HSE06 hybrid DFT gives PtIn2 in No. 140 a unit-cell volume of 246.1 Å³ and a number of atoms in the cell of 12.
PET-OMAD-S (machine-learned potential) gives Zr3MoSi2 in No. 65 a unit cell volume of 210.5 Å³ and a number of formula units Z of 2.
SevenNet-l3i5+D3(BJ) (machine-learned potential) predicts that SrCaHf2O6 in No. 123 has a unit cell volume of 138.0 Å³ and a number of atoms in the cell of 10.
r²SCAN+rVV10 gives Bi16Te3 in No. 166 a cell volume (hexagonal axes) of 2010 Å³ and a number of atoms in the cell of 57.
GGA-PBEsol gives MgZnSn2Te4 in No. 42 a unit cell volume of 1184 Å³ and a number of atoms in the cell of 32.
r2SCAN meta-GGA predicts that CaAgI3 in No. 148 has a unit cell volume (hexagonal axes, 30 atoms) of 1171 Å³.
r2SCAN meta-GGA predicts that Ir2Si3 in No. 14 has a unit cell volume (Z = 4) of 319.2 Å³ and a volume per atom of 15.96 Å³.
vdW-DF-cx gives Cd4TeSe3 in No. 215 a cell volume of 237.0 Å³ and a number of atoms in the cell of 8.
HSE06 hybrid DFT predicts that spinel sodium wolframate has a unit-cell volume (56 atoms) of 765.5 Å³.
GGA-PBE gives Cs2S3 (dicesium trisulfide) in No. 36 a volume of the unit cell of 737.4 Å³, a number of atoms in the cell of 20 and a volume per atom of 36.87 Å³.
r²SCANh predicts that Ga32As8P23N in No. 121 has a cell volume of 2611 Å³ and a number of formula units Z of 2.
HSE06 hybrid DFT predicts that Ta3Co3Al2 in No. 155 has a unit cell volume (hexagonal axes, 24 atoms) of 336.9 Å³ and a volume per atom of 14.04 Å³.
GGA-PBEsol predicts that NbCo2Mo in P4mm has a conventional cell volume (4 atoms) of 53.09 Å³ and a volume per atom of 13.27 Å³.
r2SCAN meta-GGA gives Nb3Sb(PO4)6 in R3 a unit cell volume (hexagonal axes, 102 atoms) of 1479 Å³.
PET-MAD-S 1.6 (machine-learned potential) gives Sc2Hg3Sb4 in P-43m a unit cell volume (Z = 1) of 291.2 Å³.
optB86b-vdW predicts that Al2NP in R3m has a volume of the conventional unit cell (hexagonal axes) of 181.8 Å³, a number of formula units Z of 3 and a volume per atom of 15.15 Å³.
r²SCAN+rVV10 gives Hf2ZrNi4Si4 in No. 71 a unit cell volume of 304.4 Å³ and a number of atoms in the cell of 22.
GGA-PBE predicts that LiAgMgS2 in No. 10 has a cell volume (Z = 2) of 207.6 Å³ and a volume per atom of 20.76 Å³.
GGA-PBEsol predicts that Rh3Zn2As in P-3m1 has a unit-cell volume of 81.22 Å³ and a number of atoms in the cell of 6.
MACE-MPA-0 (machine-learned potential) gives OsIn2 in No. 70 a cell volume V of 445.0 Å³ and a number of atoms in the cell of 24.
r²SCAN+rVV10 gives Th2PbBiPo2 in No. 115 a unit cell volume (6 atoms) of 192.9 Å³.
r²SCAN+rVV10 predicts that Li2TlTmCl6 in R-3 has a volume of the unit cell (hexagonal axes) of 815.4 Å³ and a number of formula units Z of 3.
rev-vdW-DF2 gives PtTa2S6 in C2/m a cell volume of 348.8 Å³ and a number of atoms in the cell of 18.
DFT-LDA predicts that SiSe2 in I-42d has a cell volume V of 293.4 Å³, a number of formula units Z of 4 and a volume per atom of 24.45 Å³.